Crystal	Symmetry	Case	Functional	Remark	Result
GaInO3 II	-	-	a calculation of effective masses (r2SCAN on HSE06's structure, without spin-orbit coupling)	-	hole mass in the lightest direction 1.53 mₑ; hole mass in the heaviest direction 4.17 mₑ; holes' distance to the next band at their edge 0.28 eV; least vertical distance from the electrons' band to the next, near its edge, in r2SCAN 1.91 eV; holes' least distance to the next band, among the states near their edge 0.01 eV
LiTi2(PO4)3	R-3c	-	r2SCAN meta-GGA	-	electron self-trapping energy 0.70 eV; depth of the self-trapped electron's level 1.58 eV; depth of the level of an electron self-trapped on Ti 1.58 eV
La2O2Se	P-3m1, No. 164	+0.75% uniaxial strain along [0001]	DFT (PBEsol)	-	lowest optical phonon at the zone centre (negative if imaginary) 103.5 cm⁻¹; mean lattice thermal conductivity at 300 K 10.19 W/(m K); lattice thermal conductivity across the c axis at 300 K 10.94 W/(m K); lattice thermal conductivity along the c axis at 300 K 8.689 W/(m K); mean lattice thermal conductivity at 300 K with a single isotope of each element 10.41 W/(m K)
LiGe	I41/amd	-	r2SCAN meta-GGA	-	net magnetic moment 0.00 μB per atom
O6SY2	C2/c, No. 15	-	r2SCAN, of the electrons alone, at long wavelengths	-	refractive index 1.873; birefringence 0.082
CoZn6P4	P-43m	-	r2SCAN meta-GGA	-	formation energy -0.06 eV per atom
S2Se2TaW	P-6m2, No. 187	-	DFT (PBE)	-	density 7.05 g/cm³; energy above competing phases 9 meV/atom; cohesive energy 5.46 eV/atom; states at Fermi level 0.46 per eV per atom
Ge4Pb2SiSn	Amm2, No. 38	-0.75% biaxial strain in the (010) plane	DFT (PBE)	doubtful: the average over energy may be far from the value at the Fermi level itself, and can even change the other way	density of states within about 0.2 eV of the Fermi level 0.117 states/eV per atom
BaPtSi	P213, No. 198	-	DFT (PBEsol)	-	rise of the phonon-limited resistivity with temperature at 300 K 0.37 % per K
NPtSc	P4/nmm, No. 129	-	r2SCAN meta-GGA	-	density 10.84 g/cm³; energy above competing phases 214 meV/atom; cohesive energy 6.09 eV/atom; states at Fermi level 0.38 per eV per atom
MgMn6Ga2Sn4	Amm2	-	r2SCAN meta-GGA	-	density 6.96 g/cm³; cohesive energy 3.17 eV/atom; states at Fermi level 0.513 per eV per atom
Th3Sb4	I-43d	-	r2SCAN meta-GGA	-	density 9.27 g/cm³; energy above competing phases -85 meV/atom; cohesive energy 5.09 eV/atom